{"compound": "Sc1.5Ti1.5InN", "space_group": "Pm-3m", "system": "random substitutional alloy", "method": "r2SCAN meta-GGA", "average magnitude of the local Ti spin moment (atomic spheres) [μ_B]": 0.46}
{"compound": "BaAg2GeTeS3", "space_group": "P1", "method": "r²SCAN+rVV10 shifted to the HSE06 gap", "refractive index n at 30° from [100] (λ = 589 nm)": 2.66, "RI at 589 nm (vibration direction 18° from b)": 2.86, "refractive index n for 589 nm light polarised at 50° to the c axis": 2.96}
{"compound": "CuSeO3", "space_group": "P21/m", "method": "r²SCAN+U+rVV10", "convex hull distance ΔE_hull [meV atom⁻¹]": 40, "ρ [g/cm^3]": 4.62}
{"compound": "Fe3GaSn2", "space_group": "P6/mmm", "method": "r2SCAN meta-GGA", "unsigned on-site spin magnetic moment (Fe, w/ SOC) [μ_B]": 2.47}
{"compound": "Mn3InSb5", "space_group": "P6/mmm", "method": "r2SCAN meta-GGA", "volume scaling exponent of the magnetic moment": 0.58}
{"compound": "CsH2AsO4", "space_group": "Fdd2", "method": "r2SCAN meta-GGA", "static relative permittivity": 6.1, "experiment": "CsH2AsO4 (I-42d): static permittivity = 29 (single crystal, along c, unclamped)"}
{"compound": "Ca2CrNi3P4", "space_group": "P-4m2", "method": "r2SCAN meta-GGA", "electronic density of states at the Fermi level N(EF) [per eV per atom]": 0.37}
{"compound": "KPbBi", "space_group": "Pnma", "method": "r²SCAN+rVV10", "volume [Å3/atom]": 39.2}